Simulation summary

- CsRbK2ZnAs2 in R3m: PBEsol unit cell volume (hexagonal axes) 817.8 Å³, number of formula units Z 3
- BiFeInTe4 in Pc: r2SCAN+rVV10 unit cell volume 903.6 Å³, number of atoms in the cell 28
- Hf6Se5S in P-62m: PBEsol unit cell volume 219.6 Å³, number of atoms in the cell 12, volume per atom 18.30 Å³
- CeNiAl in P-62m: r2SCAN unit cell volume 164.2 Å³, number of atoms in the cell 9, volume per atom 18.24 Å³